Computed values

| Formula | Space group | Theory | Result |
|---|---|---|---|
| tetragonal ordered PbS$_{0.25}$Se$_{0.5}$Te$_{0.25}$ | P-4m2, #115 | HSE06 | unit cell volume (8 atoms) 327.3 Å³; volume per atom 40.91 Å³ |
| orthorhombic Ti$_3$Mo$_2$Si$_3$ | Amm2, #38 | r2SCAN | volume of the conventional unit cell 471.7 Å³; number of formula units Z 4 |
| RuAg | Pmma | LDA | conventional cell volume 59.39 Å³; number of formula units Z 2 |
| cubic Mg$_6$AlO$_8$ | Fm-3m, #225 | r2SCAN+rVV10 | cell volume (60 atoms) 575.4 Å³ |